First-principles data

BaGa4O7 [P63/m] / DFT-PBEsol / cell volume V (Z = 2): 305.8 Å³
In<sub>2</sub>B<sub>6</sub>N<sub>5</sub>P<sub>3</sub> [P3m1, No. 156] / PET-OMat-S (machine-learned potential) / cell volume V: 168.8 Å³ / number of formula units Z: 1
CdZn<sub>7</sub>O<sub>8</sub> [P3m1, No. 156] / MACE-MPA-0 (machine-learned potential) / cell volume V (16 atoms): 206.8 Å³ / volume per atom: 12.92 Å³
Hf<sub>2</sub>In<sub>2</sub>N [R-3m, No. 166] / AM05 / cell volume V (hexagonal axes): 272.5 Å³ / number of formula units Z: 3
Co2OCl2 [P-3m1] / r2SCAN+rVV10 / cell volume V: 76.35 Å³ / number of atoms in the cell: 5
lanthanum disilicide [P6/mmm, No. 191] / PET-OMat-S (machine-learned potential) / cell volume V (3 atoms): 64.76 Å³
TlIn3Cl4 [Pm-3m] / DFT-PBE / cell volume V: 272.6 Å³ / number of atoms in the cell: 8 / volume per atom: 34.07 Å³
Fe<sub>3</sub>Pt<sub>4</sub>Zn [Pmmm, No. 47] / DFT-r2SCAN / cell volume V: 112.2 Å³ / number of atoms in the cell: 8